DFT results

## InRbCs2O3 (#12)
r2SCAN+rVV10 results
unit cell volume (Z = 4): 658.6 Å³
volume per atom: 23.52 Å³

## CrGa3O6 (#11)
r2SCAN+U results
cell volume V: 210.4 Å³
number of atoms in the cell: 20

## MnRuPtGa (R3m)
GGA-PBEsol results
unit cell volume (hexagonal axes): 164.0 Å³
number of formula units Z: 3

## lithium orthoborate (#14)
BLYP results
unit cell volume: 253.7 Å³
number of atoms in the cell: 28

## SnPtDy2 (#11)
r2SCAN+rVV10 results
volume of the unit cell (Z = 2): 195.8 Å³

## calcium orthogermanate (#14)
r²SCAN results
volume of the conventional unit cell: 365.4 Å³
number of formula units Z: 4

## Ga2NAs (#160)
PET-OMAD-S (machine-learned potential) results
volume of the conventional unit cell (hexagonal axes): 199.5 Å³
number of atoms in the cell: 12
volume per atom: 16.63 Å³

## Nb2Sn2O7 (#12)
GGA-PBEsol results
volume of the conventional unit cell (22 atoms): 305.5 Å³